First-principles data

## monoclinic Pt4CuSn (C2/m, #12)
DFT (r2SCAN) results
ε_2 at 0.5 eV excluding the intraband (Drude) term: 75
ε_2 at 0.75 eV excluding the intraband (Drude) term: 40
ε_2 at 1 eV excluding the intraband (Drude) term: 32
ε_2 at 1.25 eV excluding the intraband (Drude) term: 28
ε_2 at 1.5 eV excluding the intraband (Drude) term: 23
ε_2 at 2 eV excluding the intraband (Drude) term: 16

## tetragonal Ir2InGa (P4/mmm, #123)
DFT (r2SCAN) results
ε_2 at 0.5 eV excluding the intraband (Drude) term: 32
ε_2 at 0.75 eV excluding the intraband (Drude) term: 19
ε_2 at 1 eV excluding the intraband (Drude) term: 14
ε_2 at 1.25 eV excluding the intraband (Drude) term: 11
ε_2 at 1.5 eV excluding the intraband (Drude) term: 10
ε_2 at 2 eV excluding the intraband (Drude) term: 11

## rhombohedral AgInSe2 (R3m, #160)
r²SCAN+rVV10 results
ε_2 at 3 eV excluding the intraband (Drude) term: 4.1
ε_2 at 5 eV excluding the intraband (Drude) term: 8.7

## orthorhombic Y2ZrRu3 (Cmmm, #65)
DFT (r2SCAN) results
ε_2 at 3 eV excluding the intraband (Drude) term: 13
ε_2 at 5 eV excluding the intraband (Drude) term: 11

## tetragonal CaPd14Bi (P4/mmm, #123)
DFT (r2SCAN) results
ε_2 at 3 eV excluding the intraband (Drude) term: 10
ε_2 at 5 eV excluding the intraband (Drude) term: 5.9

## orthorhombic LaPdAl (Pnma, #62)
DFT (r2SCAN) results
ε_2 at 3 eV excluding the intraband (Drude) term: 11
ε_2 at 5 eV excluding the intraband (Drude) term: 7.3

## Ir2CoGa (Fm-3m)
DFT (r2SCAN) results
ε_2 at 3 eV excluding the intraband (Drude) term: 21
ε_2 at 5 eV excluding the intraband (Drude) term: 8.4

## monoclinic RhTi2Se4 (C2/m, #12)
DFT (r2SCAN) results
ε_2 at 3 eV excluding the intraband (Drude) term: 11
ε_2 at 5 eV excluding the intraband (Drude) term: 6.9

## tetragonal Pd2AuSb (P4/mmm, #123)
DFT (r2SCAN) results
ε_2 at 0.5 eV excluding the intraband (Drude) term: 46
ε_2 at 0.75 eV excluding the intraband (Drude) term: 36
ε_2 at 1 eV excluding the intraband (Drude) term: 35
ε_2 at 1.25 eV excluding the intraband (Drude) term: 34
ε_2 at 1.5 eV excluding the intraband (Drude) term: 27
ε_2 at 2 eV excluding the intraband (Drude) term: 20

## TiNbMoAl (P4mm)
DFT (r2SCAN) results
ε_2 at 0.5 eV excluding the intraband (Drude) term: 46
ε_2 at 0.75 eV excluding the intraband (Drude) term: 46
ε_2 at 1 eV excluding the intraband (Drude) term: 50
ε_2 at 1.25 eV excluding the intraband (Drude) term: 43
ε_2 at 1.5 eV excluding the intraband (Drude) term: 36
ε_2 at 2 eV excluding the intraband (Drude) term: 34

## orthorhombic La5In (Cmmm, #65)
DFT (r2SCAN) results
ε_2 at 0.5 eV excluding the intraband (Drude) term: 113
ε_2 at 0.75 eV excluding the intraband (Drude) term: 65
ε_2 at 1 eV excluding the intraband (Drude) term: 56
ε_2 at 1.25 eV excluding the intraband (Drude) term: 50
ε_2 at 1.5 eV excluding the intraband (Drude) term: 36
ε_2 at 2 eV excluding the intraband (Drude) term: 21

## tetragonal Zr4ZnSi (P4/mcc, #124)
DFT (r2SCAN) results
ε_2 at 3 eV excluding the intraband (Drude) term: 13
ε_2 at 5 eV excluding the intraband (Drude) term: 8.1